At the r²SCAN level, H2 Li2 Pt1 (space group No. 139) shows a formation energy from the elements of -0.55 eV/atom.
At the HSE level, sulvanite-type Cu3NbTe4 shows a formation energy from the elements of -0.19 eV/atom.
According to GGA-PBE, Be1 Ca1 Rh1 Si2 (space group No. 129) has a formation energy from the elements of -0.56 eV/atom.
At the r2SCAN+rVV10 level, Br2 Ge1 La2 (space group No. 164) shows a formation energy from the elements of -1.74 eV/atom.
According to r2SCAN+rVV10, Li2CrMoO4 (space group Pmc21) has a formation energy from the elements of -2.16 eV/atom.
At the r²SCAN level, B2 C8 Hf5 Zr4 (space group No. 166) shows a formation energy from the elements of -1.04 eV/atom.
According to r2SCAN+rVV10, Cu1 Sc1 Sn1 (space group No. 186) has a formation energy from the elements of -0.61 eV/atom.
At the PET-OMAD-S (machine-learned potential) level, zincblende titanium carbide (space group No. 216) shows a formation energy from the elements of -0.12 eV/atom. When TiC (NaCl type, Fm-3m) is measured, the formation enthalpy is -183.8 kJ/mol, or -0.9525 eV/atom.